Calculated properties

[DFT-PBE] ScInAlN3 (P3m1, no. 156): electron effective mass = 0.52 m_e
[DFT (LDA)] orthorhombic BaBr2: electron effective mass = 0.60 m_e
[DFT-r2SCAN] Na2PdH6 (Fm-3m, no. 225): electron effective mass = 0.44 m_e
[GLLB-SC] B1 BaO: electron effective mass = 0.52 m_e [experiment: BaO (phase not stated): electron mass = 0.86 m_e (500 to 700 K, polaron, Hall mobility)]
[DFT-PBEsol] CsK2La3S6 (C2/m, no. 12) (remark: doubtful): electron effective mass = 0.64 m_e
[r²SCAN+rVV10] CdI2-type SiS2 (P-3m1, no. 164): electron effective mass = 0.39 m_e
[DFT-PBEsol] rock-salt SrO (Fm-3m), +2.25% biaxial strain in the (001) plane, other dimensions held: electron effective mass = 0.52 m_e [experiment: unstrained SrO (Fm-3m): electron mass = 0.77 m_e (polaron, Hall mobility)]
[rSCAN] InAl2P2As (P3m1, no. 156): electron effective mass = 0.34 m_e